First-principles data

compound	theory	remark	result
a-Si–Ga–Zn–W–O (10.7 at.% Si, 9.3 at.% Ga, 8.9 at.% Zn, 6.8 at.% W and 64.4 at.% O)	r2SCAN+rVV10	a learned potential made the glass	mean Born effective charge (BEC) on gallium atoms 2.99 e; mean Born effective charge (BEC) on oxygen atoms -1.79 e; mean Born effective charge (BEC) on silicon atoms 3.34 e; mean Born effective charge (BEC) on tungsten atoms 4.89 e; mean Born effective charge (BEC) on zinc atoms 2.17 e
a-GaGeSe (atomic ratio Ga:Ge:Se = 24:34:42)	r2SCAN+rVV10	a learned potential made the glass	mean Born effective charge (BEC) on gallium atoms 2.48 e; mean Born effective charge (BEC) on germanium atoms 0.83 e; mean Born effective charge (BEC) on selenium atoms -2.08 e
a-Si–Na–K–O (22.2 at.% Si, 15.6 at.% Na, 6.7 at.% K and 55.6 at.% O)	r2SCAN+rVV10	a learned potential made the glass; the cells have voids	mean Born effective charge (BEC) on potassium atoms 1.16 e; mean Born effective charge (BEC) on sodium atoms 1.04 e; mean Born effective charge (BEC) on oxygen atoms -1.59 e; mean Born effective charge (BEC) on silicon atoms 2.91 e
a-Al–Hf–Si–O (20.2 at.% Al, 12.8 at.% Hf, 3.7 at.% Si and 63.3 at.% O)	r2SCAN+rVV10	a learned potential made the glass	mean Born effective charge (BEC) on aluminum atoms 2.94 e; mean Born effective charge (BEC) on hafnium atoms 4.66 e; mean Born effective charge (BEC) on oxygen atoms -2.08 e; mean Born effective charge (BEC) on silicon atoms 3.40 e